DFT results

- Cr4Ge2CN [P-3m1]: r²SCAN bulk elastic modulus 158 GPa
- As3 P1 Ru2 [Pm]: r²SCAN bulk elastic modulus 171 GPa
- double perovskite Sr2CuIrO6: r²SCAN bulk elastic modulus 139 GPa
- A15 V3Ir: r²SCAN bulk elastic modulus 257 GPa
- Bi1 In1 Sn4 [C2/m]: r²SCAN bulk elastic modulus 34 GPa
- S3 Se1 Sn4 [R3]: r²SCAN+rVV10 bulk elastic modulus 25 GPa
- S2 Te1 Y2 [Immm]: GGA-PBEsol (remark: doubtful: it relaxed to a cell whose proportions differ from the given one's by over 8%) bulk elastic modulus 50 GPa
- K2 O15 Si6 Ti1 [P-1]: r²SCAN bulk elastic modulus 72 GPa
- LaCoPdP2 [P4/nmm]: r²SCAN bulk elastic modulus 145 GPa
- hexagonal NiSe [P63/mmc]: SOGGA bulk elastic modulus 145 GPa
- Al1 Ni1 Ta1 [Amm2]: r²SCAN bulk elastic modulus 191 GPa
- Al7 Mg5 O16 [P2/m]: r²SCAN bulk elastic modulus 188 GPa
- Al1 Sn1 V4 [P4/mmm]: r²SCAN bulk elastic modulus 109 GPa
- Al3 Mg1 Ni4 [R-3m]: r²SCAN bulk elastic modulus 153 GPa
- La2 O1 Sc2 [P4/mmm]: r²SCAN bulk elastic modulus 61 GPa
- Zr2WSi6 [C222]: HSE06 bulk elastic modulus 169 GPa